Simulation summary

1. InGa6As7 (space group No. 160), neutral gallium vacancy defect (Vac(Ga)) (site 1 of 6), 42-atom cell, chemical potentials of the pure elements: r²SCAN ΔE_f 3.62 eV
2. Cs2AcLaS4 (space group No. 10), neutral cesium vacancy defect (Vac(Cs)) (site 1 of 2), 32-atom cell, chemical potentials of the pure elements: GGA-PBEsol ΔE_f 3.58 eV